First-principles data

compound  symmetry  functional  result
Sn6AsTe3Se2  C2/m  r²SCAN+rVV10  N(EF) including spin-orbit coupling 0.32 per eV per atom
Y4AuTe2S  P2/m  r²SCAN+rVV10  N(EF) including spin-orbit coupling 0.53 per eV per atom
ordered Hf0.5Zr0.5Au2  P4/mmm  r2SCAN  N(EF) including spin-orbit coupling 0.42 per eV per atom
Bi4Cu2YLa  P4mm  r²SCAN+rVV10  N(EF) including spin-orbit coupling 0.29 per eV per atom
Y3Pt2  P4/mbm  r2SCAN  N(EF) including spin-orbit coupling 0.56 per eV per atom; cohesion energy calculated with SO coupling 5.60 eV per atom
Co2UGe2  C2/m  r2SCAN  N(EF) including spin-orbit coupling 0.72 per eV per atom
CuPtBa2  P21/m  r2SCAN  N(EF) including spin-orbit coupling 0.57 per eV per atom
AuAgSr2  Amm2  r2SCAN  N(EF) including spin-orbit coupling 0.61 per eV per atom
Pd3AuGa2  Ibam  r2SCAN  N(EF) including spin-orbit coupling 0.25 per eV per atom
Bi2In3Ca  C2/c  r²SCAN+rVV10  N(EF) including spin-orbit coupling 0.35 per eV per atom
Al2Au5Ca  Immm  r2SCAN  N(EF) including spin-orbit coupling 0.32 per eV per atom
CrFe2Pt  P4/mmm  r2SCAN  N(EF) including spin-orbit coupling 0.36 per eV per atom; cohesion energy calculated with SO coupling 4.68 eV per atom
ordered Zr0.5Ti0.5GeTe  P4mm  r²SCAN+rVV10  N(EF) including spin-orbit coupling 0.22 per eV per atom
Sr3BaSb3  P213  r²SCAN+rVV10  N(EF) including spin-orbit coupling 0.68 per eV per atom
Zn4Au2Cu3  C2/m  r2SCAN  N(EF) including spin-orbit coupling 0.27 per eV per atom
BiCe2N  P4/nmm  r²SCAN+rVV10  N(EF) including spin-orbit coupling 0.66 per eV per atom
SnSc6Ge2S3  C2/m  r2SCAN  N(EF) including spin-orbit coupling 0.29 per eV per atom
Au8Ge2Bi  C2/m  r2SCAN  N(EF) including spin-orbit coupling 0.35 per eV per atom
Ir9Ti2Sc  P4/mmm  r2SCAN  N(EF) including spin-orbit coupling 0.83 per eV per atom; cohesion energy calculated with SO coupling 6.63 eV per atom
Bi2SnIn3  C2/c  r²SCAN+rVV10  N(EF) including spin-orbit coupling 0.46 per eV per atom
SnAu2Ba2P  P-6m2  r2SCAN  N(EF) including spin-orbit coupling 0.50 per eV per atom
V3Sb2S6  P63/mcm  r2SCAN  N(EF) including spin-orbit coupling 0.25 per eV per atom
NbRhPtCu  I-4m2  r2SCAN  N(EF) including spin-orbit coupling 0.41 per eV per atom; cohesion energy calculated with SO coupling 5.70 eV per atom
Ir2VTiCa  I-4m2  r2SCAN  N(EF) including spin-orbit coupling 0.72 per eV per atom; cohesion energy calculated with SO coupling 5.47 eV per atom
Th2ScRb3Te6  C2/m  r²SCAN+rVV10  N(EF) including spin-orbit coupling 0.57 per eV per atom
Ir7Rh5  C2/m  r2SCAN  N(EF) including spin-orbit coupling 1.06 per eV per atom; cohesion energy calculated with SO coupling 5.92 eV per atom
Bi2Ba6NS  Fm-3m  r²SCAN+rVV10  N(EF) including spin-orbit coupling 0.47 per eV per atom
AlPtHf  P-62m  r2SCAN  N(EF) including spin-orbit coupling 0.61 per eV per atom; cohesion energy calculated with SO coupling 6.04 eV per atom
AuY  Pnma  r2SCAN  N(EF) including spin-orbit coupling 0.71 per eV per atom
Ir3Yb5  P4/ncc  r2SCAN  N(EF) including spin-orbit coupling 3.56 per eV per atom
MnHf4Sb2  I4/mcm  r2SCAN  N(EF) including spin-orbit coupling 0.54 per eV per atom
Fe2Fr3Cl8  C2/m  r²SCAN+U+rVV10  N(EF) including spin-orbit coupling 0.77 per eV per atom